hexagonal lanthana [P$\bar{3}$m1]
functional: r2SCAN with HSE06 band edges
p-type doping limit above the VBM: 1.20 eV

MgS (magnesium sulphide) [R3m]
functional: r2SCAN with HSE06 band edges
p-type doping limit above the VBM: 0.47 eV
n-type doping limit (E$_{CBM}$ − E$_{F}$): -0.55 eV